{"compound": "Si50Se50 glass", "method": "r2SCAN+rVV10", "remark": "a learned potential made the glass; this method failed its lab check; its conductivities tend to be low", "κAF(600 K) [W/mK]": 0.218}